Simulation summary

Task: estimate the r²SCAN result for Zr2NiP (P21/m).
Answer: volume-normalized absorption cross section of a small nanosphere in water (400–700 nm) 14 μm²/μm³ and volume-normalized absorption cross section of a small nanosphere in water (700–1350 nm) 6.6 μm²/μm³

Q: What does AM05+U give for orthorhombic MnTe (Cmc2_1)?
A: The magnetization M is 0.0 μB per atom.